{"compound": "Ac2 Ba3 N6 Pu1", "space_group": "C2/m", "method": "r2SCAN shifted to the HSE06 gap", "calculated absorption onset relative to the band gap [eV]": 0.01, "direct absorption edge (α = 10 μm⁻¹) [eV]": 1.90, "coefficient of direct absorption for 589 nm light [per μm]": 12, "ideal solar conversion efficiency of a 0.5 micron thick PV cell without phonon-assisted absorption [%]": 30.9}
{"compound": "Cl6 Ge1 Hf1", "space_group": "P-31c", "method": "r2SCAN+rVV10", "CBM effective mass [m_e]": 14.00}
{"compound": "Al(001) on ZnO(10−10) (wurtzite structure)", "method": "r2SCAN+rVV10", "equilibrium interface separation d_eq [angstrom]": 1.92}
{"compound": "Fe1 Ga1 Ir1", "space_group": "P-62m", "method": "r2SCAN meta-GGA", "N(E_F) with SOC [per eV per atom]": 0.37}
{"compound": "La1 Se4 Sr1 Y1", "space_group": "I212121", "method": "r2SCAN with the gap of HSE06, with independent particles", "k (film, λ = 248 nm)": 1.85, "film refractive index at 248 nm": 2.82}
{"compound": "Ge1 S1 Sb4 Te6", "space_group": "P-3m1", "method": "r2SCAN+rVV10", "shear modulus of elasticity [GPa]": 22.2, "Young's modulus [GPa]": 54.8, "Poisson's ratio": 0.23, "density [g/cc]": 6.16, "bulk modulus under hydrostatic loading [GPa]": 31.5, "universal anisotropy index (5G_V/G_R + K_V/K_R − 6)": 1.4}
{"compound": "ordered Cd0.25Zn0.75Se0.75Te0.25", "space_group": "R3m", "method": "r2SCAN meta-GGA", "CBM effective mass [m_e]": 0.11}
{"compound": "aluminum niobate", "space_group": "Cmmm", "system": "+1.5% uniaxial strain parallel to [100]", "method": "SCAN+rVV10", "elastic strain energy [meV atom⁻¹]": 4.041, "uniaxial stress σ (positive in tension) [GPa]": 8.837}
{"compound": "Ca1 Np1 O6 Pt1", "space_group": "P-31c", "method": "r2SCAN meta-GGA", "N_V (300 K) [cm⁻³]": 1.3e+20, "ΔE to next VB (same spin) [eV]": 0.00, "energy distance to the opposite-spin VBM [eV]": 0.03}
{"compound": "O7 Se2 Tb2", "space_group": "P42/ncm", "system": "T = 600 K", "method": "r2SCAN meta-GGA", "phononic part of the thermal conductivity [W/m-K]": 1.7, "isotope-pure lattice thermal conductivity (LTC) [W/m-K]": 1.7, "lattice thermal conductivity including grain-boundary scattering (100 nm grains) [W/m-K]": 1.5, "thermal diffusivity of the lattice [mm²/s]": 0.59, "C_V [MJ/(m³ K)]": 2.88, "heat-capacity-weighted anharmonic linewidth-to-frequency ratio in percent": 3.9}
{"compound": "Cr6 O1", "space_group": "P-31m", "method": "GAM", "lowest Γ-point phonon frequency excluding acoustic modes (imaginary reported as negative) [cm-1]": 124.2}
{"compound": "SrMg2Ga2N4", "space_group": "Cm", "method": "r2SCAN meta-GGA", "phonon free energy F_ph(50 K) [meV atom⁻¹]": 67, "phonon free energy F_ph(100 K) [meV atom⁻¹]": 66, "phonon free energy F_ph(200 K) [meV atom⁻¹]": 57, "phonon free energy F_ph(298 K) [meV atom⁻¹]": 42, "phonon free energy F_ph(600 K) [meV atom⁻¹]": -43, "phonon free energy F_ph(1000 K) [meV atom⁻¹]": -209}
{"compound": "MgZn4O5", "space_group": "I-4m2", "method": "DFT (PBEsol)", "incompressibility [GPa]": 139}
{"compound": "C4 Hf3 V1", "space_group": "Pm-3m", "method": "PET-OMAD-S (machine-learned potential)", "heat of formation [eV/atom]": -0.79}
{"compound": "Br6 Hg1 Pd1", "space_group": "C2/m", "method": "r2SCAN+rVV10", "heat of formation [eV/atom]": -0.32}
{"compound": "Ag1 Hf3 Mo2", "space_group": "P4/mmm", "method": "r2SCAN meta-GGA", "Hf 5d projected DOS at the Fermi level (states/eV per Hf atom)": 0.58, "Mo 4d projected DOS at the Fermi level (states/eV per Mo atom)": 1.17, "Ag 4d projected DOS at the Fermi level (states/eV per Ag atom)": 0.056}